HSE06 hybrid DFT gives HfTi2Pt4Sb4 in C2 an energy relative to the I-42m order of -4.053 meV/atom.